Sr2Mn2Ni5F18 [No. 2] by PBE+U => unit-cell volume 348.6 Å³, number of atoms in the cell 27
LaMgPtAl [No. 36] by r²SCAN => unit-cell volume 350.1 Å³, number of formula units Z 4
HfSnPtS6 [No. 156] by rVV10 => unit-cell volume 196.6 Å³, number of formula units Z 1
Au2MoS4 [No. 82] by r2SCAN+rVV10 => unit-cell volume 333.8 Å³, number of formula units Z 2
Li2NiMnO4 [No. 10] by r2SCAN+U => unit-cell volume 68.80 Å³, number of atoms in the cell 8
CoPa2O6 [Pbcn] by r2SCAN+U => unit-cell volume (Z = 4) 444.6 Å³, volume per atom 12.35 Å³
Na2TlIn6 [R-3m] by r²SCAN => unit-cell volume (hexagonal axes, Z = 3) 722.2 Å³
Pt3Cu7 [No. 8] by PET-OMat-S (machine-learned potential) => unit-cell volume (20 atoms) 261.8 Å³
CaAg2 [No. 74] by HISS => unit-cell volume (Z = 4) 289.7 Å³
LiPaO3 [Cmcm] by r2SCAN+rVV10 => unit-cell volume (20 atoms) 227.0 Å³, volume per atom 11.35 Å³
Sr5Zn4Ga [No. 123] by r²SCAN => unit-cell volume (10 atoms) 292.8 Å³
ScCuS2 [No. 113] by HSE06 => unit-cell volume (8 atoms) 142.3 Å³, volume per atom 17.79 Å³
LiYPb [No. 216] by r²SCAN => unit-cell volume 291.2 Å³, number of atoms in the cell 12
Ge2ZrNbO6 [No. 25] by PBEsol => unit-cell volume 134.3 Å³, number of atoms in the cell 10, volume per atom 13.43 Å³
CdHg3MgTe5 [R3m] by r²SCAN => unit-cell volume (hexagonal axes) 1054 Å³, number of formula units Z 3
PbCaRuO4 [No. 107] by PBEsol => unit-cell volume 182.1 Å³, number of atoms in the cell 14